Simulation summary

Cu4Sn in P4/nbm by PBEsol → volume of the conventional unit cell (Z = 2) 144.4 Å³, volume per atom 14.44 Å³
Cd2SSe in P-4m2 by Stillinger-Weber (force field) → volume of the conventional unit cell 104.9 Å³, number of formula units Z 1, volume per atom 26.23 Å³
Al3N4Y in Pmm2 by r²SCAN → volume of the conventional unit cell 96.06 Å³, number of atoms in the cell 8
Mn2AlSb in P21 by PET-OMat-S (machine-learned potential) → volume of the conventional unit cell 124.8 Å³, number of atoms in the cell 8
Co4Ge4Nb3Ta in P-43m by SevenNet-0 (machine-learned potential) → volume of the conventional unit cell (12 atoms) 191.7 Å³
BaNbF6 in Fm-3m by PET-MAD-S 1.6 (machine-learned potential) → volume of the conventional unit cell 777.5 Å³, number of atoms in the cell 32
AlCoTa in P-62m by r²SCAN → volume of the conventional unit cell (Z = 3) 127.4 Å³, volume per atom 14.15 Å³
AsCHfTi in P3m1 by r²SCAN → volume of the conventional unit cell (4 atoms) 58.94 Å³
ZnMo2O4 in Fd-3m by r2SCAN+U → volume of the conventional unit cell (Z = 8) 673.1 Å³, volume per atom 12.02 Å³
PbF2 (plumbous fluoride) in P4_12_12 by LAK → volume of the conventional unit cell (Z = 4) 216.0 Å³
AgMg3Nb6 in Amm2 by PBEsol → volume of the conventional unit cell (Z = 2) 369.1 Å³
Ba3Ge2P4 in C2/c by r2SCAN+rVV10 → volume of the conventional unit cell 1046 Å³, number of atoms in the cell 36
As3Mg2PSn2 in C2 by r²SCAN → volume of the conventional unit cell 430.7 Å³, number of formula units Z 2, volume per atom 26.92 Å³
Bi2Pb2Se5 in P-3m1 by GFN1-xTB (tight binding) → volume of the conventional unit cell 233.2 Å³, number of formula units Z 1
In4MoSe10Ta4 in P-3m1 by rev-vdW-DF2 → volume of the conventional unit cell (19 atoms) 443.5 Å³, volume per atom 23.34 Å³
Al4NPS3 in P-6m2 by PET-OMAD-S (machine-learned potential) → volume of the conventional unit cell 150.3 Å³, number of formula units Z 1
TaMnRu2 in P4/mmm by HSE06 → volume of the conventional unit cell (4 atoms) 58.96 Å³
Cr3S8Ta in P-6m2 by r²SCAN → volume of the conventional unit cell 224.6 Å³, number of atoms in the cell 12
Cd2Ir3Zr2 in R-3m by PBEsol → volume of the conventional unit cell (hexagonal axes) 387.7 Å³, number of atoms in the cell 21, volume per atom 18.46 Å³
Ag2BeSiTe4 in I-4 by r2SCANh → volume of the conventional unit cell 447.8 Å³, number of formula units Z 2
NaNbO3 (sodium metaniobate) in P4mm by r²SCAN → volume of the conventional unit cell 62.25 Å³, number of formula units Z 1
Ge2Si in P3m1 by PET-OMAD-S (machine-learned potential) → volume of the conventional unit cell 130.2 Å³, number of atoms in the cell 6, volume per atom 21.71 Å³
NbRu2Ti in Fm-3m by r2SCAN+rVV10 → volume of the conventional unit cell (Z = 4) 239.8 Å³
MnSnPb in Ima2 by MACE-MPA-0 (machine-learned potential) → volume of the conventional unit cell 271.3 Å³, number of formula units Z 4
HNbPo2 in R3m by rVV10 → volume of the conventional unit cell (hexagonal axes) 272.6 Å³, number of atoms in the cell 12, volume per atom 22.72 Å³
NaNSiO in R3m by MACE-MPA-0 (machine-learned potential) → volume of the conventional unit cell (hexagonal axes) 210.7 Å³, number of atoms in the cell 12
C15 Rh2Sr by PET-MAD-S 1.6 (machine-learned potential) → volume of the conventional unit cell (Z = 8) 454.3 Å³, volume per atom 18.93 Å³
Ga3Al5Sb8 in P-4 by r2SCAN+rVV10 → volume of the conventional unit cell (16 atoms) 462.7 Å³
CuPt-ordered GaAlAs2 in R3m by PET-MAD-S 1.6 (machine-learned potential) → volume of the conventional unit cell (hexagonal axes, 12 atoms) 274.4 Å³
high-temperature V3O5 in C2/c by PBEsol → volume of the conventional unit cell (32 atoms) 319.0 Å³, volume per atom 9.968 Å³
CN2OSr2 in Pnma by r²SCAN → volume of the conventional unit cell (24 atoms) 407.3 Å³
Al2OY6 in Fm-3m by MS-B86bl → volume of the conventional unit cell (Z = 4) 888.8 Å³, volume per atom 24.69 Å³